Simulation summary

At the HISS level, Cu4Ni2Sn3Sb3 (R32) (+2% biaxial strain in the (11-20) plane) shows a volume of 18.3 Å³/atom.